chromium metaphosphate (CrP3O9) in P-6c2 by r2SCAN+U => energy offset ΔE to the next same-spin valence band 0.00 eV
Cl6GaInPa in P-31c by r2SCAN+rVV10 => energy offset ΔE to the next same-spin valence band 0.00 eV, energy offset to the valence-band maximum of the other spin channel 1.44 eV
Pb2MnTeO6 in Fm-3m by r2SCAN+U => energy offset ΔE to the next same-spin valence band 0.92 eV
BiFeO6Sr2 in Fm-3m by r2SCAN+U => energy offset ΔE to the next same-spin valence band 0.74 eV
Cr2GeK2S6 in C2/m by r²SCAN => energy offset ΔE to the next same-spin valence band 0.00 eV
Fe2MoO12Sr4W in P-1 by r2SCAN+U => energy offset ΔE to the next same-spin valence band 0.05 eV
Ba2O6TcTh in Fm-3m by r²SCAN => energy offset ΔE to the next same-spin valence band 0.34 eV
CuHfLi2O4 in I-4m2 by r²SCAN => energy offset ΔE to the next same-spin valence band 0.43 eV